DFT results

With r²SCAN, we obtain for Sc6As2P3S (C2/m) a second-order elastic constant C44 of 90.5 GPa, a second-order elastic constant C55 of 63.2 GPa, a second-order elastic constant C66 of 59.5 GPa, a second-order elastic constant C15 of 14.5 GPa, a second-order elastic constant C25 of -7.7 GPa and a second-order elastic constant C35 of -6.1 GPa.